- Sr2CaAlSi2 in No. 72: r²SCAN hull distance 122 meV per atom, cohesion energy 3.50 eV per atom, density of states at the Fermi energy 0.40 per eV per atom, γ_band 5.58 mJ/(mol K²), D_calc 2.90 g/cm³
- Sc2Cu3Al5 in No. 36: r²SCAN hull distance 20 meV per atom, cohesion energy 4.20 eV per atom, density of states at the Fermi energy 0.37 per eV per atom, γ_band 8.8 mJ/(mol K²), D_calc 4.37 g/cm³